First-principles data

With DFT (r2SCAN), we obtain for ScHfNi₁₀ intermetallic (Pmmm, No. 47) an orbital-resolved DOS at E_F for Sc 3d (eV⁻¹ per Sc atom) of 0.31, an orbital-resolved DOS at E_F for Hf 5d (eV⁻¹ per Hf atom) of 0.45 and an orbital-resolved DOS at E_F for Ni 3d (eV⁻¹ per Ni atom) of 0.66.
With DFT (r2SCAN), we obtain for Ti6CrGa5 (Immm) a magnetic moment of 0.14 Bohr magnetons per atom.
Calculations on the nickel selenide Ni₉Se₈ (Fm3̄m, No. 225) with DFT (r2SCAN) yield an average volume of nickel atoms by Bader partitioning of 12.2 Å3 and an average volume of selenium atoms by Bader partitioning of 22.3 Å3.
With AM05, we obtain for the iron nickel zinc nitride Fe₂NiZnN (P4/mmm, No. 123) a N(E) within ~0.2 eV of E_F of 0.727 states/eV per atom, a spin polarization around the Fermi energy of -20.51 % and a maximum site-projected spin moment of 1.737 μ_B.
With r2SCAN+rVV10, we obtain for monolayer SnS₂ stacked on monolayer In2Se3-oct a binding energy E_b of 12.26 meV/Å², a vertical distance between the layers of 3.45 Å and an interface dipole (ID) of -0.031 eV.
Calculations on the barium titanium niobium oxide Ba₆Ti₄Nb₄O₁₉ (Amm2, No. 38) with DFT (r2SCAN) yield a mass density of 6.20 g cm⁻³, a signed distance to the hull of all other phases (positive above) of 38 meV per atom, a cohesive energy of 6.48 eV per atom and a N(E_F) of 0.13 per eV per atom.
With hybrid DFT (HSE06), we obtain for Hg₂Zn₃CdS₅Se (Cm, No. 8) ((001) plane strained biaxially by +3.6%) a computed electronic band gap of 1.31 eV.
Calculations on amorphous tantalum yttrium titanium oxide (Y/(Ta+Y+Ti) = 0.35, Ti/(Ta+Y+Ti) = 0.06) with r2SCAN+rVV10 (remark: a learned potential made the glass) yield an optical relative permittivity ε_opt of 4.30 and a total static dielectric constant of 20.5.